film of WSi2(001) on hexagonal GaN(10-10)
functional: r²SCAN+rVV10
remark: this method failed a lab check: work of separation
work of separation: 2.92 J/m²

film of PrOBr(001) on NiO(100)
functional: r²SCAN+rVV10
work of separation: 0.43 J/m²
shortest distance across: 2.99 Å
interface dipole: -0.51 eV

Li(110)–aluminium diboride-type ScB2(10−11) interface
functional: r²SCAN+rVV10
work of separation: 1.92 J/m²
work of adhesion (at most twice the metal's surface energy): 1.10 J/m²
contact angle: 0 degrees
spacing: 1.96 Å

film of Pt(111) on Ca2Ga2O5(010)
functional: r²SCAN+rVV10
remark: this method failed a lab check: work of separation
work of separation: 1.52 J/m²

film of Tm(10-10) on CaNb2O6(100)
functional: r²SCAN+rVV10
remark: this method failed a lab check: work of separation
work of separation: 1.90 J/m²

P63/mmc Nb2AlC(0001) on Pmc21 AlGaN2(100) [wurtzite (11-20)]
functional: r²SCAN+rVV10
remark: this method failed a lab check: work of separation
work of separation: 3.31 J/m²

I-42d CuAlTe2(110) on P-4m2 AlInAs2(100) [zincblende (110)]
functional: r²SCAN+rVV10
work of separation: 1.38 J/m²
shortest distance across: 2.34 Å
interface dipole: -0.07 eV

R-3 SbI3(10-11) on I-43d Sc4C3(100)
functional: r²SCAN+rVV10
work of separation: 1.58 J/m²
shortest distance across: 2.04 Å
interface dipole: 1.53 eV